Calculated properties

Ti5CoNi4 [#123]
functional: r2SCAN with spin–orbit coupling
orbital moments (spins along c, Co): 0.037 μB
orbital moments (spins along a, Co): 0.038 μB

Zr2V3Fe [#166]
functional: r2SCAN with spin–orbit coupling
orbital moments (spins along c, Zr): -0.001 μB
orbital moments (spins along c, V): -0.012 μB
orbital moments (spins along a, Zr): 0.003 μB

pyroxene LiGe2VO6
functional: r2SCAN with spin–orbit coupling
orbital moments (spins along b, V): -0.039 μB

ZrVFe4 [#216]
functional: r2SCAN with spin–orbit coupling
orbital moments (spins along a, Zr): -0.016 μB
orbital moments (spins along a, V): -0.058 μB
orbital moments (spins along a, Fe): 0.046 μB

La2Co2SnSi [#99]
functional: r2SCAN with spin–orbit coupling
orbital moments (spins along c, Co): 0.063 μB
orbital moments (spins along a, Co): 0.071 μB

Zr2Co3Zn [#166]
functional: r2SCAN with spin–orbit coupling
orbital moments (spins along c, Co): 0.062 μB
orbital moments (spins along a, Co): 0.083 μB

Fe2CoRh [P4/mmm]
functional: r2SCAN with spin–orbit coupling
orbital moments (spins along c, Co): 0.057 μB
orbital moments (spins along a, Co): 0.057 μB

Zr2CoRu [Fm-3m]
functional: r2SCAN with spin–orbit coupling
orbital moments (spins along a, Zr): -0.006 μB
orbital moments (spins along a, Co): 0.051 μB
orbital moments (spins along a, Ru): 0.005 μB